{"compound": "H₂I₃", "space_group": "Fdd2", "method": "r²SCAN+rVV10", "interband ε2 (3 eV)": 0.02, "interband ε2 (5 eV)": 0.02}
{"compound": "Y₅Zr₃N₈(011̄2) slab", "space_group": "R3̄m", "method": "the study of adsorption in HSE06 (starting from r²SCAN's structures)", "remark": "on one of two sides that nearly tie", "adsorption energy of O by HSE06 [eV]": -0.412}
{"compound": "Ti₅AgGa₃", "space_group": "P6₃/mcm", "method": "r²SCAN", "net magnetic moment [μB/atom]": 0.2}
{"compound": "BaMg₂Sb₂(101̄1) slab", "space_group": "P3̄m1", "system": "Mg-terminated, with Sb beneath, from the bulk band edges", "method": "r²SCAN+rVV10", "surface ionization energy [eV]": 3.9}
{"compound": "Cs2HfCl4Br2", "space_group": "I4/mmm", "method": "PBEsol", "shear modulus (Hill average) [GPa]": 6.00, "Young's modulus (Hill average) [GPa]": 15.21, "elastic constant C11 [GPa]": 20.29, "elastic constant C12 [GPa]": 5.50, "elastic constant C13 [GPa]": 7.61, "elastic constant C33 [GPa]": 15.86}
{"compound": "CrIr3Ru2", "space_group": "Amm2", "method": "vdW-DF3-opt1", "theoretical band gap [eV]": 0.0}
{"compound": "Rh3Tl2S2", "space_group": "R-3m", "method": "r²SCAN", "spin polarisation of the current, negative for the minority spin [%]": 0.00, "lowest plasma frequency of any direction [eV]": 2.87, "highest plasma frequency of any direction [eV]": 3.12, "resistivity times mean free path [10⁻¹⁶ Ω m²]": 19.3, "resistivity times mean free path, along the best axis [10⁻¹⁶ Ω m²]": 17.5, "resistivity times mean free path, along the worst axis [10⁻¹⁶ Ω m²]": 20.4}
{"compound": "Nb₈Mn₁₂Be₃Zn", "space_group": "P2/m", "system": "double counting: fixed, bands: pbesol, kelvin: 600", "method": "PBEsol+DMFT at 600 K with a fixed double counting", "magnetic ions' share of the states at the poorer edge of the gap by DMFT, taken as 0 if there is no gap or a wide band sets it [%]": 0.00}
{"compound": "RbScTe₂", "space_group": "P6₃/mmc", "system": "+1.6% biaxial strain in the (0001) plane", "method": "PBEsol", "volume [Å³/atom]": 33}
{"compound": "Ni₈Ge₂Si", "space_group": "Immm", "method": "r²SCAN", "reflectance (450 nm) [%]": 48, "reflectance (550 nm) [%]": 59, "reflectance (633 nm) [%]": 65, "reflectance (650 nm) [%]": 66}
{"compound": "ordered BiAsS₀.₅Te₂.₅", "space_group": "R3m", "system": "on the lattice of Bi2Sb2STe5", "method": "r²SCAN+rVV10", "theoretical smallest direct gap [eV]": 0.577}
{"compound": "YbBi₂O₄Cl", "space_group": "P4/mmm", "method": "r²SCAN shifted to the HSE06 gap", "refractive index at 589 nm (across c)": 2.23, "refractive index at 589 nm (along c)": 2.15}